Simulation summary

Crystal & Symmetry & Case & Functional & Remark & Result \\
\hline
Rb2TeN2 & C2/c & C substituting for N, 1 in 12 & GGA-PBEsol & - & total magnetization of the cell 1 Bohr magnetons; largest local spin magnetic moment μ_spin 0.151 Bohr magnetons \\
lithium niobate-type TiMgO3 & - & substitutional N impurity at the O site (N_O), growth conditions giving the lowest defect formation energy & r2SCAN with HSE06 band edges & - & formation energy in the +3 charge state with the Fermi level at the valence band maximum -2.78 eV; formation energy in the +2 charge state with the Fermi level at the valence band maximum -1.26 eV; formation energy in the 0 charge state with the Fermi level at the valence band maximum 2.75 eV; formation energy in the -1 charge state with the Fermi level at the valence band maximum 4.93 eV \\
GaAl4N4As & I-4m2 & +1.5% uniaxial deformation along [001] & GGA-PBEsol & doubtful & reflectivity at 589 nm 7.349 %; index of refraction n for 589 nm light 1.706; extinction coefficient k at 589 nm 0.206 \\
VAgNaBr6 & C2 & - & r2SCAN+U+rVV10 shifted to the HSE06 gap & - & calculated E_onset − E_g 0.26 eV; energy at which direct absorption first reaches 10 per micrometre 1.58 eV; direct contribution to the absorption coefficient at 589 nm 14 per μm; ideal solar cell efficiency η (thickness L = 0.5 μm, direct absorption) 22.1 % \\
La5AgS8 & I-4 & - & r2SCANh & - & magnetic moment 0.00 μB per atom \\
amorphous Zr48Si26Hf17La9 oxide & - & - & r2SCAN+rVV10 & a learned potential made the glass; this method failed its lab check; its conductivities tend to be low & Allen–Feldman (AF) thermal conductivity at room temperature 0.807 W/(m K); coefficient of thermal diffusivity at room temperature 0.347 mm²/s \\
TiMnCs2Se4 & Fddd & - & r2SCAN+rVV10 & - & mean atomic volume 33.9 Å³/atom \\
SnSe(010) [Cmcm]/cubic Ca3BiN(100) interface & - & - & r2SCAN+rVV10 with HSE06 band edges & - & VBM of SnSe relative to Ca3BiN -0.794 eV; CBM of SnSe relative to Ca3BiN -1.01 eV \\
InGa2As3 & Cc & neutral As vacancy, site 4a at 0.36 0.41 0.11, As-rich & r2SCAN+rVV10 & - & formation energy 2.97 eV \\
Sb4O2S2TeSe & Cm & -1% uniaxial strain along [010] & r2SCAN+D3(BJ) & - & minimum optical phonon frequency ω_min at the Γ point (imaginary modes negative) 30.12 cm-1 \\
Au2SmSi2 & I4/mmm & - & r²SCAN & - & colour parameter L* 76; CIE a* 0.00; b* (CIELAB color) -1; C* (CIELAB color) 1 \\
MgGaF5 & C2221 & - & r2SCAN shifted to the HSE06 gap & - & energy at which direct absorption first reaches 1 per micrometre 8.45 eV; calculated E_onset − E_g 0.11 eV; energy at which direct absorption first reaches 10 per micrometre 9.04 eV; direct contribution to the absorption coefficient at 589 nm 0.00 per μm; ideal solar cell efficiency η (thickness L = 0.5 μm, direct absorption) 0.0 % \\